DFT results

1. lithium metatitanate (Cmmm, No. 65), lattice parameters set to Li2ZrO3 values: WC lowest Γ-point phonon frequency excluding acoustic modes (imaginary reported as negative) -353.4 cm⁻¹
2. tetragonal AgLaOS(001) covered by orthorhombic SiSe2(010), fit 2: r2SCAN+rVV10 work of separation W_sep 0.551 J m⁻², shortest film–substrate distance 2.68 Å, interface dipole barrier -0.494 eV
3. niobium nickel germanide (Nb6Ni16Ge7) (Fm-3m, No. 225): r²SCAN CIELAB lightness L* 80, a* 0.00, color parameter b* 3, C* value in CIELAB color space 3
4. perovskite potassium metatantalate, under biaxial strain of -0.75% in the (110) plane: r²SCAN lowest Γ-point phonon frequency excluding acoustic modes (imaginary reported as negative) 51.09 cm⁻¹
5. BaAcAlS4 (P21/m): r2SCAN+rVV10 ⟨V_Bader⟩(Ba) 27.1 Å3, ⟨V_Bader⟩(Al) 4.8 Å3, ⟨V_Bader⟩(Ac) 24.1 Å3, ⟨V_Bader⟩(S) 32.3 Å3
6. AgAlTeSe (I212121), (011) surface, ending in Se over Al, from the bulk band edges: HSE06 surface IP 6.15 eV
7. Mg-Rh-Ga compound Mg2Rh3Ga (P-3m1, No. 164): r²SCAN interband ε2 at 0.5 eV 34, interband ε2 at 0.75 eV 22, interband ε2 at 1 eV 15, interband ε2 at 1.25 eV 13, interband ε2 at 1.5 eV 12, interband ε2 at 2 eV 14
8. MgHf2O5 (Cmcm): TM cell volume per atom 13.1 Å^3/atom
9. tetragonal W5Si3(110) covered by hexagonal Pt2Ge(10-10): r2SCAN+rVV10 work of separation W_sep 4.24 J m⁻², shortest film–substrate distance 2.34 Å, contact potential difference Φ(film) − Φ(substrate) 0.435 eV
10. thallium mercury sulfide (Tl2Hg3S4) (C2/c, No. 15): optB88-vdW a-axis length 11.781 Å, length of lattice vector b 6.790 Å, c-axis lattice parameter 13.320 Å, interaxial angle β 114.75 °
11. Pd-Au-Ga compound Pd2AuGa2 (P4/mbm, No. 127): r²SCAN computed E_gap with SO coupling 0.00 eV
12. MoTeO6 (R-3), interstitial Te: r2SCAN with HSE06 band edges (remark: further charges may be stable) (6+/4+) thermodynamic transition level above the valence band edge 2.01 eV, (6+/4+) thermodynamic transition level below the conduction band edge 0.86 eV, (4+/2+) thermodynamic transition level above the valence band edge 2.71 eV, (4+/2+) thermodynamic transition level below the conduction band edge 0.16 eV